Computed values

We ran r2SCAN+rVV10 on Tl₃VS₄ (thallium vanadium sulfide) in I-43m and found that its number of 6s electrons per thallium atom in filled states is 1.8, its thallium 6s band centre (filled states only, valence band top at zero) is -3.58 eV, its number of 6p electrons per thallium atom in filled states is 1.0, its number of 3d electrons per vanadium atom in filled states is 3.7, its vanadium 3d band centre (filled states only, valence band top at zero) is -1.76 eV and its number of 3p electrons per sulfur atom in filled states is 4.5.
We ran r2SCAN on F12 Hg3 Na4 Sr1 in Im-3 and found that its number of 5d electrons per mercury atom in filled states is 9.9, its mercury 5d band centre (filled states only, valence band top at zero) is -4.33 eV, its number of 2p electrons per fluorine atom in filled states is 5.7 and its fluorine 2p band centre (filled states only, valence band top at zero) is -2.11 eV.